DFT results

## In₂GaAl₄PAs₆ in Cm
GFN1-xTB (tight binding) results
cell volume V (Z = 2): 640.8 Å³
volume per atom: 22.89 Å³

## Rb3Li3As2 in R-3m
r2SCAN+rVV10 results
cell volume (hexagonal axes): 730.3 Å³
number of atoms in the cell: 24

## wurtzite InSb
r2SCAN+D3(BJ) results
volume of the unit cell: 138.6 Å³
number of formula units Z: 2

## C13H10N4S5 in C2
rVV10 results
cell volume: 784.6 Å³
number of formula units Z: 2

## Fe₄GeN₅ in P1
r²SCAN results
unit cell volume: 224.8 Å³
number of atoms in the cell: 20
volume per atom: 11.24 Å³

## Li4YMgN3 in C222
r²SCAN results
volume of the conventional unit cell: 412.6 Å³
number of atoms in the cell: 36

## Sc₃B₅As₈ in Pm
PBEsol results
unit cell volume: 262.2 Å³
number of formula units Z: 1

## BaMgLaBiO5 in Imm2
WC results
unit cell volume: 271.9 Å³
number of atoms in the cell: 18
volume per atom: 15.11 Å³

## Fe₃PtPdNi₇ in Fmmm
PET-OMat-S (machine-learned potential) results
unit cell volume (96 atoms): 1143 Å³

## Zn2InAl3O8 in R-3m
PBEsol results
volume of the conventional unit cell (hexagonal axes, 42 atoms): 432.7 Å³

## Y₆Rh₅Ag in Immm
r²SCAN results
unit cell volume: 492.2 Å³
number of atoms in the cell: 24

## Mg₃TeSe₂ in P-3m1
r2SCAN+rVV10 results
volume of the unit cell: 132.9 Å³
number of atoms in the cell: 6
volume per atom: 22.15 Å³

## ZrNi₂Ge₃ in I4/mmm
PET-OMat-S (machine-learned potential) results
unit cell volume: 376.1 Å³
number of atoms in the cell: 24

## CaCd3Si in P4/nmm
PBEsol results
unit cell volume: 223.7 Å³
number of atoms in the cell: 10

## Mg4CdIn2Ga4O8(PO4)4 in C2/m
r2SCAN+rVV10 results
cell volume V (Z = 2): 840.1 Å³
volume per atom: 10.77 Å³

## Cu₃Al in P6₃/mmc
EAM (force field) results
volume of the unit cell: 92.59 Å³
number of formula units Z: 2

## B₂SbAs in P-4m2
PBEsol results
volume of the unit cell (4 atoms): 63.94 Å³

## Sc₂NbB₆ in P6/mmm
OFR2 results
unit cell volume: 86.33 Å³
number of formula units Z: 1

## In₂Al₄P₃Sb₃ in P3m1
r²SCAN results
unit cell volume: 318.1 Å³
number of atoms in the cell: 12

## Pt2Au3 in R-3m
r²SCAN results
unit cell volume (hexagonal axes): 247.7 Å³
number of formula units Z: 3

## Sc2Rh3Pb2 in P4/mmm
r²SCAN results
unit cell volume (Z = 1): 138.5 Å³

## NaZr8TaC8Bi2 in P3m1
r²SCAN results
conventional cell volume: 305.4 Å³
number of formula units Z: 1
volume per atom: 15.27 Å³

## C₈H₁₅Cl₃N₂O₄ in P2₁
r2SCAN+rVV10 results
volume of the unit cell (Z = 2): 611.8 Å³

## PdSeS in P2₁2₁2₁
r2SCAN+rVV10 results
conventional cell volume: 246.4 Å³
number of formula units Z: 4